Calculated properties

r2SCAN+rVV10 gives I4 K1 Na2 Tl1 (space group P2/m, no. 10) a volume of the unit cell (8 atoms) of 299.8 Å³.